We ran r2SCAN on Ge1 Pd1 Sn2 Sr1 (space group I4mm, no. 107) and found that its ρλ along the worst axis is 25.3 ×10⁻¹⁶ Ω m².

When C1 La2 Sc2 Si2 (space group I4/mmm, no. 139) is calculated with r2SCAN, the ρλ along the worst axis is 189 ×10⁻¹⁶ Ω m².

We ran r2SCAN on Ti4Ta4Mo3 (space group C2/m) and found that its ρλ along the worst axis is 21.8 ×10⁻¹⁶ Ω m².

We ran r2SCAN on In4 Mg1 Rh1 (space group I4/mcm, no. 140) and found that its ρλ along the worst axis is 18.3 ×10⁻¹⁶ Ω m².

We ran r2SCAN on Nb2 Pd8 Pt1 (space group C2/m, no. 12) and found that its ρλ along the worst axis is 21.5 ×10⁻¹⁶ Ω m².

When B1 Co1 V1 (space group Pmma, no. 51) is calculated with r2SCAN, the ρλ along the worst axis is 43.8 ×10⁻¹⁶ Ω m² and the charge-current spin polarization P_j is 11 %.

When Mo2 Ti6 Zr1 (space group P-3m1, no. 164) is calculated with r2SCAN, the ρλ along the worst axis is 23.2 ×10⁻¹⁶ Ω m² and the charge-current spin polarization P_j is 7 %.

When P2 Ru4 Y1 (space group P4_2/mnm, no. 136) is calculated with r2SCAN, the ρλ along the worst axis is 18.2 ×10⁻¹⁶ Ω m².

We ran r2SCAN on MgHfPt (space group P4/nmm) and found that its ρλ along the worst axis is 22.9 ×10⁻¹⁶ Ω m².

When Ba1 Rh2 Zn3 (space group Cmcm, no. 63) is calculated with r2SCAN, the ρλ along the worst axis is 51.9 ×10⁻¹⁶ Ω m².

We ran r2SCAN on LaMg3Co8 (space group R3m) and found that its ρλ along the worst axis is 29.4 ×10⁻¹⁶ Ω m² and its charge-current spin polarization P_j is 39 %.

When Au3 Ho1 (space group Pmmn, no. 59) is calculated with r2SCAN, the ρλ along the worst axis is 20.3 ×10⁻¹⁶ Ω m².